Computed values

[SevenNet-l3i5+D3(BJ) (machine-learned potential)] tetragonal RbH8InN4 (P4/n, No. 85): volume of the unit cell (Z = 2) = 311.9 Å³, volume per atom = 11.14 Å³